crystal  symmetry  theory  result
ScNb2Ge2  P4/mbm  r2SCAN meta-GGA  mean Bader charge (Sc) 1.43 e; mean Bader charge (Nb) 0.58 e; mean Bader charge (Ge) -1.30 e
Ba$_{6}$IrAg$_{2}$Au  P2$_{1}$/c  r2SCAN meta-GGA  mean Bader charge (Ba) 1.04 e; mean Bader charge (Ir) -2.01 e; mean Bader charge (Ag) -1.40 e; mean Bader charge (Au) -1.42 e
La$_{3}$Al$_{5}$  Cmcm  r2SCAN meta-GGA  mean Bader charge (La) 1.25 e; mean Bader charge (Al) -0.75 e
CaTiGeO5  C2/c  r2SCAN meta-GGA  mean Bader charge (Ca) 1.65 e; mean Bader charge (Ti) 2.39 e; mean Bader charge (Ge) 2.46 e; mean Bader charge (O) -1.30 e
Tl$_{2}$PdAs$_{2}$Se$_{6}$  P-3  r2SCAN+rVV10  mean Bader charge (Tl) 0.59 e; mean Bader charge (Pd) 0.34 e; mean Bader charge (As) 0.48 e; mean Bader charge (Se) -0.41 e
Na$_{2}$S$_{2}$O$_{6}$  P-31m  r2SCAN meta-GGA  mean Bader charge (Na) 0.90 e; mean Bader charge (S) 3.32 e; mean Bader charge (O) -1.41 e
C$_{6}$H$_{8}$K$_{2}$O$_{8}$  P2$_{1}$/c  r2SCAN+rVV10  mean Bader charge (K) 0.89 e; mean Bader charge (H) 0.34 e; mean Bader charge (C) 0.93 e; mean Bader charge (O) -1.26 e
Sr$_{2}$AgPtO$_{6}$  P2$_{1}$/c  r2SCAN meta-GGA  mean Bader charge (Ag) 1.08 e; mean Bader charge (Sr) 1.64 e; mean Bader charge (Pt) 1.86 e; mean Bader charge (O) -1.04 e
BaAcMnS$_{4}$  Cmcm  r2SCAN meta-GGA  mean Bader charge (Ba) 1.49 e; mean Bader charge (Mn) 1.33 e; mean Bader charge (Ac) 2.12 e; mean Bader charge (S) -1.23 e
SrIr$_{2}$InSn  P4/nmm  r2SCAN meta-GGA  mean Bader charge (Sr) 1.44 e; mean Bader charge (Ir) -1.22 e; mean Bader charge (In) 0.50 e; mean Bader charge (Sn) 0.51 e
Ni$_{2}$Pd$_{8}$Cu  C2/m  r2SCAN meta-GGA  mean Bader charge (Ni) 0.39 e; mean Bader charge (Pd) -0.13 e; mean Bader charge (Cu) 0.28 e
gallogermanate iodide sodalite (Na$_{4}$Ga$_{3}$Ge$_{3}$O$_{12}$I)  -  r2SCAN meta-GGA  mean Bader charge (Na) 0.88 e; mean Bader charge (Ga) 1.99 e; mean Bader charge (Ge) 2.50 e; mean Bader charge (O) -1.35 e; mean Bader charge (I) -0.83 e
Cs$_{5}$S$_{3}$  I4/m  r2SCAN+rVV10  mean Bader charge (Cs) 0.75 e; mean Bader charge (S) -1.25 e
ScNi$_{2}$Al$_{4}$  Pnma  r2SCAN meta-GGA  mean Bader charge (Sc) 1.47 e; mean Bader charge (Ni) -3.26 e; mean Bader charge (Al) 1.26 e
ScHf$_{4}$Co$_{5}$  P4/mmm  r2SCAN meta-GGA  mean Bader charge (Sc) 1.47 e; mean Bader charge (Hf) 1.38 e; mean Bader charge (Co) -1.40 e
RbTb(SeO$_{4}$)$_{2}$  P-3  r2SCAN meta-GGA  mean Bader charge (Rb) 0.91 e; mean Bader charge (Tb) 2.34 e; mean Bader charge (Se) 3.02 e; mean Bader charge (O) -1.16 e
EuMg$_{2}$Cu$_{9}$  P6$_{3}$/mmc  r2SCAN meta-GGA  mean Bader charge (Eu) 1.29 e; mean Bader charge (Mg) 1.55 e; mean Bader charge (Cu) -0.49 e
Hf$_{2}$SnB  R-3m  r2SCAN meta-GGA  mean Bader charge (Hf) 1.59 e; mean Bader charge (Sn) -0.96 e; mean Bader charge (B) -2.22 e
Zr$_{2}$FeCu  P4/mmm  r2SCAN meta-GGA  mean Bader charge (Zr) 1.25 e; mean Bader charge (Fe) -1.26 e; mean Bader charge (Cu) -1.24 e
Gd$_{5}$Y$_{11}$O$_{24}$  P1  r2SCAN meta-GGA  mean Bader charge (Gd) 2.12 e; mean Bader charge (Y) 2.21 e; mean Bader charge (O) -1.46 e
BTe  R-3m  r2SCAN+rVV10  mean Bader charge (B) 0.05 e; mean Bader charge (Te) -0.05 e
MnPd14Sb  P4/mmm  r2SCAN meta-GGA  mean Bader charge (Mn) 0.98 e; mean Bader charge (Pd) -0.12 e; mean Bader charge (Sb) 0.75 e
MnSn$_{2}$F$_{6}$  C2/c  r2SCAN+U  mean Bader charge (Mn) 1.64 e; mean Bader charge (Sn) 1.60 e; mean Bader charge (F) -0.81 e
RbSrCoH$_{6}$  F-43m  r2SCAN meta-GGA  mean Bader charge (Rb) 0.76 e; mean Bader charge (Sr) 1.59 e; mean Bader charge (Co) 0.43 e; mean Bader charge (H) -0.46 e